Crystal	Space group	Method	Result
Sb₈TeSe₄S₇	Pm	PBE+D3(BJ)	volume of the conventional unit cell (20 atoms) 503.7 Å³
lead tin vanadium telluride Pb₂₇Sn₈VTe₃₆	Pmm2	r²SCAN+rVV10	unit cell volume (72 atoms) 2407 Å³
CsCl-type ScPt	-	DFT-PBEsol	cell volume (2 atoms) 34.68 Å³; volume per atom 17.34 Å³
Cs₂CdSn intermetallic	Cmcm	r²SCAN+rVV10	unit cell volume 718.4 Å³; number of atoms in the cell 16